compound & space group & method & result \\
\hline
Ag4Zn4Al & I4/mmm & r2SCAN meta-GGA & maximum ρλ over the transport axes 13.2 ×10⁻¹⁶ Ω m² \\
La8As4PSe3 & #166 & r2SCAN+rVV10 & maximum ρλ over the transport axes 23.7 ×10⁻¹⁶ Ω m² \\
lanthanum cobalt ruthenium phosphide LaCoRuP2 & #119 & r2SCAN meta-GGA & maximum ρλ over the transport axes 20.2 ×10⁻¹⁶ Ω m² \\
CaPdPb intermetallic & #189 & r2SCAN meta-GGA & maximum ρλ over the transport axes 23.0 ×10⁻¹⁶ Ω m² \\
Y2Ni2SiC & #71 & r2SCAN meta-GGA & maximum ρλ over the transport axes 42.0 ×10⁻¹⁶ Ω m² \\
FeRu5Al6 intermetallic & #71 & r2SCAN meta-GGA & maximum ρλ over the transport axes 24.9 ×10⁻¹⁶ Ω m² \\
Ti4GaSbN2 & P-6m2 & r2SCAN meta-GGA & maximum ρλ over the transport axes 38.1 ×10⁻¹⁶ Ω m²; degree of spin polarization of the current -9 % \\
Zr4NiSi & I422 & r2SCAN meta-GGA & maximum ρλ over the transport axes 16.9 ×10⁻¹⁶ Ω m² \\
LaInGaSn intermetallic & #47 & r2SCAN meta-GGA & maximum ρλ over the transport axes 15.4 ×10⁻¹⁶ Ω m² \\
Ca3Cr3N5 & P-1 & r2SCAN meta-GGA & maximum ρλ over the transport axes 219 ×10⁻¹⁶ Ω m² \\
Y2PdAu intermetallic & #38 & r2SCAN meta-GGA & maximum ρλ over the transport axes 24.8 ×10⁻¹⁶ Ω m² \\
barium iron tin oxide Ba3Fe2SnO9 & #164 & r2SCAN+U & maximum ρλ over the transport axes 60.9 ×10⁻¹⁶ Ω m²; degree of spin polarization of the current 89 % \\